Calculated properties

According to hybrid DFT (HSE06), a $\mathrm{O_{i}}$ center in Bi$_{6}$WO$_{12}$ (bismuth tungsten oxide) in R$\bar{3}$ (remark: further charges may be stable) has a (2+/0) CTL above the VBM of 0.52 eV, a (2+/0) CTL below the CBM of 2.81 eV, a (0/-) CTL above the VBM of 1.02 eV, a (0/-) CTL below the CBM of 2.30 eV, a (-/2-) CTL above the VBM of 1.77 eV and a (-/2-) CTL below the CBM of 1.56 eV.
At the DD-RSH-CAM level, Mg on In's site in Sc4In2O9 in P-3c1 (remark: further charges may be stable) shows a (0/-) CTL above the VBM of 1.70 eV and a (0/-) CTL below the CBM of 4.81 eV.
At the hybrid DFT (HSE06) level, C on O's site in θ-Al2O3 in C2/m (site 4i at 0.5 0 0.76) (remark: further charges may be stable) shows a (0/-) CTL above the VBM of 3.97 eV, a (0/-) CTL below the CBM of 2.61 eV, a (-/2-) CTL above the VBM of 5.70 eV and a (-/2-) CTL below the CBM of 0.88 eV.
At the hybrid DFT (HSE06) level, a $\mathrm{V_{O}}$ center in Ba$_{2}$Ca(BO$_{3}$)$_{2}$ in C2/m (8j site at (0.02, 0.28, 0.27)) shows a (2+/+) CTL above the VBM of 2.86 eV, a (2+/+) CTL below the CBM of 3.04 eV, a (+/0) CTL above the VBM of 3.35 eV, a (+/0) CTL below the CBM of 2.55 eV, a (0/-) CTL above the VBM of 5.57 eV and a (0/-) CTL below the CBM of 0.32 eV.
At the DD-RSH-CAM level, a $\mathrm{Li_{Be}}$ center in ordered BeTe$_{0.5}$S$_{0.5}$ in I$\bar{4}$2d (remark: further charges may be stable) shows a (0/-) CTL above the VBM of 0.68 eV and a (0/-) CTL below the CBM of 2.65 eV.
According to DFT (r2SCAN), a $\mathrm{Ga_{i}}$-$\mathrm{Fe_{Ga}}$ pair in wurtzite GaN (remark: Fe_Ga–Ga_i(+2) has rearranged away from the named sites; Fe_Ga–Ga_i(+1) has rearranged away from the named sites) has a (2+/+) CTL above the VBM of 1.17 eV.
At the hybrid DFT (HSE06) level, a $\mathrm{O_{P}}$ center in HgP$_{2}$ (mercury phosphide) in Pna2$_{1}$ (4a position with (x, y, z) = (0.01, 0.73, 0.15)) shows a (+/-) CTL above the VBM of 1.20 eV and a (+/-) CTL below the CBM of 0.72 eV.
At the r2SCAN with HSE06 band edges level, Ni on Ti's site in tetragonal SrTiO3 in I4/mcm (remark: further charges may be stable; By its imaginary polar vibration the perfect crystal would distort at 0 K, and these numbers are for the undistorted form) shows a (0/2-) CTL above the VBM of 1.43 eV and a (0/2-) CTL below the CBM of 1.95 eV.
According to r2SCAN with HSE06 band edges, P on C's site in 15R-SiC in R3m (site 3a at 0 0 0.32) has a (+/0) CTL above the VBM of 2.81 eV and a (+/0) CTL below the CBM of 0.05 eV. As measured, SiC (6H, P63mc) has a defect level below the conduction band of 80 meV (for P, donor, shallowest level).
According to hybrid DFT (HSE06), Tm on K's site in KGeO(PO4) in Pna21 (site 4a at 0.12 0.78 0.25) (remark: further charges may be stable; 4f levels left out) has a (2+/0) CTL above the VBM of 3.90 eV and a (2+/0) CTL below the CBM of 1.74 eV.
At the hybrid DFT (HSE06) level, a $\mathrm{Si_{N}}$ center in w-BN shows a (0/-) CTL above the VBM of 2.78 eV and a (0/-) CTL below the CBM of 3.75 eV.
At the hybrid DFT (HSE06) level, a $\mathrm{N_{i}}$ center in Be$_{2}$PN$_{3}$ in Cmc2$_{1}$ shows a (2+/+) CTL above the VBM of 1.58 eV, a (2+/+) CTL below the CBM of 4.74 eV, a (+/0) CTL above the VBM of 1.80 eV, a (+/0) CTL below the CBM of 4.53 eV, a (0/-) CTL above the VBM of 2.44 eV and a (0/-) CTL below the CBM of 3.89 eV.